First-principles data

- Bi2TaPO8 in P2/c: r2SCAN mean P-site bond distance (CN = 4) 1.548 Å